First-principles data

When K2TeClF5 (P2_1/c) is calculated with r2SCAN shifted to the HSE06 gap, the refractive index at long wavelengths is 1.55, the electronic permittivity is 2.39, the refractive index at 589 nm is 1.56, the birefringence at long wavelengths is 0.073, the birefringence at 589 nm is 0.081 and the Abbe number is 45.

We ran r2SCAN+rVV10 shifted to the HSE06 gap on C16H15BrN2S2 (P-1) and found that its refractive index at long wavelengths is 1.89, its electronic permittivity is 3.58, its refractive index at 589 nm is 1.97, its birefringence at long wavelengths is 0.512, its birefringence at 589 nm is 0.635 and its Abbe number is 13.

We ran r2SCAN+rVV10 shifted to the HSE06 gap on GaSe2 (Pm) and found that its refractive index at long wavelengths is 2.81, its electronic permittivity is 7.92, its refractive index at 589 nm is 3.03, its birefringence at long wavelengths is 0.412, its birefringence at 589 nm is 0.698 and its onset of direct absorption at 1 per μm is 1.04 eV.

We ran r2SCAN shifted to the HSE06 gap on Pr2SnS5 (Pbam) and found that its refractive index at long wavelengths is 2.97, its electronic permittivity is 8.85, its refractive index at 589 nm is 3.10, its birefringence at long wavelengths is 0.059, its birefringence at 589 nm is 0.201 and its onset of direct absorption at 1 per μm is 0.75 eV.

When Zn5Al2S8 (I-4m2) is calculated with r2SCAN shifted to the HSE06 gap, the refractive index at long wavelengths is 2.25, the electronic permittivity is 5.07, the refractive index at 589 nm is 2.33, the birefringence at long wavelengths is 0.003, the birefringence at 589 nm is 0.003 and the Abbe number is 22.

We ran r2SCAN+rVV10 shifted to the HSE06 gap on LiSrPuBr6 (P-31c) and found that its refractive index at long wavelengths is 1.75, its electronic permittivity is 3.05, its refractive index at 589 nm is 1.77, its birefringence at long wavelengths is 0.021, its birefringence at 589 nm is 0.022 and its Abbe number is 43.

When Rb2PdCl3F (Amm2) is calculated with r2SCAN+rVV10 shifted to the HSE06 gap, the refractive index at long wavelengths is 1.70, the electronic permittivity is 2.88, the refractive index at 589 nm is 1.73, the birefringence at long wavelengths is 0.197, the birefringence at 589 nm is 0.227 and the Abbe number is 28.

We ran r2SCAN shifted to the HSE06 gap on Ba2SrF8 (C2/m) and found that its refractive index at long wavelengths is 1.66, its electronic permittivity is 2.76, its refractive index at 589 nm is 1.73, its birefringence at long wavelengths is 0.411, its birefringence at 589 nm is 0.547 and its onset of direct absorption at 1 per μm is 3.05 eV.

When K2LiAlBi2 (Ibam) is calculated with r2SCAN shifted to the HSE06 gap + SOC, the refractive index at long wavelengths is 3.13, the electronic permittivity is 9.82, the refractive index at 589 nm is 3.41, the birefringence at long wavelengths is 0.318, the birefringence at 589 nm is 0.418 and the onset of direct absorption at 1 per μm is 0.93 eV.

When CsRbCdH4 (Cmcm) is calculated with r2SCAN shifted to the HSE06 gap, the refractive index at long wavelengths is 1.70, the electronic permittivity is 2.91, the refractive index at 589 nm is 1.75, the birefringence at long wavelengths is 0.004, the birefringence at 589 nm is 0.004 and the Abbe number is 20.

We ran r2SCAN shifted to the HSE06 gap on CaSbO2Cl (Cmcm) and found that its refractive index at long wavelengths is 2.02, its electronic permittivity is 4.08, its refractive index at 589 nm is 2.07, its birefringence at long wavelengths is 0.107, its birefringence at 589 nm is 0.114 and its Abbe number is 28.

We ran r2SCAN shifted to the HSE06 gap + SOC on CsAuC2 (P4/mmm) and found that its refractive index at long wavelengths is 1.96, its electronic permittivity is 3.83, its refractive index at 589 nm is 2.11, its birefringence at long wavelengths is 0.663, its birefringence at 589 nm is 0.929 and its onset of direct absorption at 1 per μm is 2.63 eV.